| formula | space group | method | L* | CIE a* | b* value | C* |
|---|---|---|---|---|---|---|
| AlAuZr2 | Pmmm | DFT-r2SCAN | 77 | 2 | 4 | 4 |
| Ru2YbGe2 | I4/mmm | DFT-r2SCAN | 72 | 2 | 3 | 4 |
| ZnBiF6 | R-3 | DFT-r2SCAN | 54 | -25 | 53 | 59 |
| TiAl3-type Pt3V | - | DFT-r2SCAN | 84 | -2 | 0.00 | 2 |
| AgZnSn | C2/m | DFT-r2SCAN | 89 | 0.00 | 0.00 | 0.00 |
| Al2MoSc | Immm | DFT-r2SCAN | 79 | 0.00 | 2 | 2 |
| AlIn2Au4Sr | R-3m | DFT-r2SCAN | 86 | 0.00 | -3 | 3 |
| Au4ScY3 | P4/mmm | DFT-r2SCAN | 68 | 7 | 11 | 13 |
| Ca2Zn3Al4Sn | P-4m2 | DFT-r2SCAN | 82 | 2 | -5 | 5 |
| PtNiSb | P2_1/m | DFT-r2SCAN | 76 | 2 | 3 | 3 |
| Cr2AgTe4 | Fd-3m | r2SCAN+rVV10 | 64 | -1 | -3 | 3 |
| Pt3Ni | C2/m | DFT-r2SCAN | 88 | 0.00 | 3 | 3 |